{"compound": "PbCdSSe", "space_group": "R3m", "method": "GGA-PBEsol", "volume of the conventional unit cell (hexagonal axes) [Å³]": 286.5, "number of formula units Z": 3}
{"compound": "GaAlTe2Se", "space_group": "Cc", "method": "HSE", "volume of the conventional unit cell (Z = 4) [Å³]": 595.6}